Computed values

DFT (r2SCAN) run on Fe1 N2 W1 [P6_3/mmc, hexagonal], wavelength: 633, thickness: 10 finished: b* component in CIE L*a*b* color space = -4, chroma C* = 4, solar absorption efficiency of a flat surface = 62 %, visible light transmission (VLT) at 10 nm film thickness = 49 %, hyperbolic bandwidth = 0.48 eV, 633 nm reflectivity contrast between light polarizations = 14 points
DFT (PBEsol) run on HfRh2Cd [Fm-3m], wavelength: 633, thickness: 10 finished: b* component in CIE L*a*b* color space = -6, chroma C* = 7, solar absorption efficiency of a flat surface = 44 %, visible light transmission (VLT) at 10 nm film thickness = 34 %, hyperbolic bandwidth = 0.00 eV, 633 nm reflectivity contrast between light polarizations = 0 points
DFT (PBEsol) run on Ba2 Hg1 Te1 [Fm-3m, cubic], wavelength: 800, thickness: 10 finished: b* component in CIE L*a*b* color space = -27, chroma C* = 30, solar absorption efficiency of a flat surface = 50 %, visible light transmission (VLT) at 10 nm film thickness = 77 %, hyperbolic bandwidth = 0.00 eV, 800 nm reflectivity contrast between light polarizations = 0 points
DFT (PBEsol) run on Bi1 Li2 Sc1 [Fm-3m, cubic], wavelength: 300, thickness: 10 finished: b* component in CIE L*a*b* color space = 10, chroma C* = 25, solar absorption efficiency of a flat surface = 40 %, visible light transmission (VLT) at 10 nm film thickness = 54 %, hyperbolic bandwidth = 0.00 eV, 300 nm reflectivity contrast between light polarizations = 0 points
DFT (PBE) run on B1 Lu1 N1 [Cmcm, orthorhombic], wavelength: 633, thickness: 10 finished: b* component in CIE L*a*b* color space = -8, chroma C* = 10, solar absorption efficiency of a flat surface = 56 %, VLT of a 10 nm film = 67 %, hyperbolic bandwidth = 0.42 eV